Computed values

| Compound | Theory | Result |
|---|---|---|
| surface made up of H2N–Si–O–Si–H dimer units | PBE | combined strain and steric hindrance energy 0.01 eV per dimer |
| H–Si(NH)–O–Si–H dimer under −1% strain | PBE | combined strain and steric hindrance energy 1.11 eV per dimer |
| +1% strained, dimerized Si surface with each dangling bond capped by Cl | PBE | combined strain and steric hindrance energy 0.12 eV per dimer |
| Cl–Si(O)(O)–Si–OH dimers at +0.5% strain | PBE | combined strain and steric hindrance energy 0.88 eV per dimer; ionisation energy I 5.05 eV |
| Br–Si–NH–Si–F dimers | PBE | combined strain and steric hindrance energy 0.28 eV per dimer; ionisation energy I 5.17 eV |
| surface of HO–Si–CH2–Si–F dimers at an applied strain of +0.5% | PBE | combined strain and steric hindrance energy 0.02 eV per dimer |
| HO–Si(O)(O)–O–Si–OH surface dimer at +1% strain | PBE | combined strain and steric hindrance energy -0.26 eV per dimer; ionisation energy I 4.91 eV |
| Si–CH2–Si dimer with NC on the left and NH2 on the right at −1% applied strain | PBE | combined strain and steric hindrance energy 0.61 eV per dimer; ionisation energy I 5.69 eV |
| H3C–Si–Si(O)(O)–OH surface dimer | PBE | combined strain and steric hindrance energy 0.58 eV per dimer; ionisation energy I 4.21 eV |
| H–Si–CH2–Si–F dimers | PBE | combined strain and steric hindrance energy 0.13 eV per dimer; ionisation energy I 4.76 eV |